Crystal & Symmetry & Theory & Remark & Result \\
\hline
tungsten molybdenum selenide WMoSe$_4$ & #35 & r²SCAN+rVV10 & - & conventional cell volume 252.1 Å³; number of formula units Z 2 \\
ordered Hf$_{0.5}$Ti$_{0.5}$O$_2$ & #13 & GGA-PBE & - & conventional cell volume (12 atoms) 156.0 Å³ \\
NaAg2ICl6 & P1 & r²SCAN+rVV10 & - & conventional cell volume 262.1 Å³; number of formula units Z 1 \\
lanthanum lutetium oxide La$_5$LuO$_9$ & #156 & GGA-PBEsol & - & conventional cell volume (Z = 1) 234.8 Å³ \\
CsRbK$_2$ZnSb$_2$ & #160 & LDA & - & conventional cell volume (hexagonal axes, Z = 3) 912.1 Å³ \\
CdCl$_2$·2H$_2$O & #12 & r²SCAN+rVV10 & - & conventional cell volume (Z = 2) 244.3 Å³; volume per atom 13.57 Å³ \\
Li3FeF6 & R3 & r²SCAN+U & - & conventional cell volume (hexagonal axes) 294.6 Å³; number of atoms in the cell 30; volume per atom 9.820 Å³ \\
C$_{10}$H$_{14}$O$_4$Pt & #2 & r²SCAN+D3(BJ)-ATM+SOC & - & conventional cell volume 267.9 Å³; number of formula units Z 1 \\
Sr$_2$ZnSbP & #187 & r²SCAN & - & conventional cell volume (Z = 1) 143.2 Å³; volume per atom 28.63 Å³ \\
rubidium yttrium sulfide RbYS$_2$ & #160 & SevenNet-0 (machine-learned potential) & - & conventional cell volume (hexagonal axes, Z = 3) 335.7 Å³ \\
WCo$_2$Ni intermetallic & #123 & SOGGA & - & conventional cell volume 44.84 Å³; number of formula units Z 1; volume per atom 11.21 Å³ \\
niobium molybdenum oxide Nb$_3$MoO$_6$ & #146 & GGA-PBEsol & - & conventional cell volume (hexagonal axes) 332.9 Å³; number of formula units Z 3 \\
RhSb$_2$Se$_8$ & #2 & GGA-PBEsol & - & conventional cell volume 256.4 Å³; number of formula units Z 1 \\
Sc$_4$Ir$_3$ intermetallic & #166 & r²SCAN & - & conventional cell volume (hexagonal axes, 21 atoms) 390.3 Å³ \\
LiAl2V3O8 & R-3m & r²SCAN & - & conventional cell volume (hexagonal axes, Z = 3) 405.7 Å³; volume per atom 9.660 Å³ \\
rubidium cobalt bromide RbCoBr$_3$ & #167 & r²SCAN+rVV10 & - & conventional cell volume (hexagonal axes, Z = 6) 820.5 Å³ \\
La5IrGe2 & Pnma & r²SCAN & - & conventional cell volume 937.3 Å³; number of formula units Z 4 \\
lanthanum thorium nitride LaThN & #129 & r²SCAN+rVV10 & - & conventional cell volume 139.9 Å³; number of atoms in the cell 6; volume per atom 23.32 Å³ \\
AgAu$_2$Sc$_2$InO$_6$ & #12 & HSEsol & - & conventional cell volume (48 atoms) 660.0 Å³ \\
FePt$_2$Zn intermetallic & #123 & r²SCAN & - & conventional cell volume (4 atoms) 56.16 Å³; volume per atom 14.04 Å³ \\
Cs$_4$CrGeBr$_{12}$ & #166 & CHGNet 0.3.0 (machine-learned potential) & - & conventional cell volume (hexagonal axes) 1960 Å³; number of formula units Z 3 \\
NiSnO$_3$ (nickel(II) stannate) & #161 & PET-OMat-S (machine-learned potential) & not the ground state & conventional cell volume (hexagonal axes) 342.5 Å³; number of formula units Z 6 \\
PdAu$_7$ intermetallic & #225 & r²SCAN & - & conventional cell volume 549.4 Å³; number of formula units Z 4 \\
KGaOS & #25 & r²SCAN & - & conventional cell volume 81.86 Å³; number of atoms in the cell 4 \\
rock-salt TaC & Fm-3m & rev-vdW-DF2 & - & conventional cell volume 89.05 Å³; number of atoms in the cell 8 \\
Zr2Hf3Ir & R-3m & MACE-MPA-0 (machine-learned potential) & - & conventional cell volume (hexagonal axes, 18 atoms) 380.5 Å³ \\
MnPtNi6 & P4/mmm & GGA-PBEsol & - & conventional cell volume (8 atoms) 89.98 Å³ \\
titanium niobium nitride Ti$_2$Nb$_4$N$_3$ & #8 & GGA-PBEsol & - & conventional cell volume 229.6 Å³; number of formula units Z 2 \\
Hf$_2$MoAl intermetallic & #123 & r²SCAN & - & conventional cell volume (Z = 1) 74.36 Å³ \\
Li3H2 & R-3m & rev-vdW-DF2 & - & conventional cell volume (hexagonal axes, Z = 3) 153.5 Å³ \\
EuOs4P12 & Im-3 & PBE+U & - & conventional cell volume 538.2 Å³; number of formula units Z 2 \\
magnesium hafnium nitride MgHfN$_2$ & #43 & HSE & - & conventional cell volume 446.2 Å³; number of formula units Z 8 \\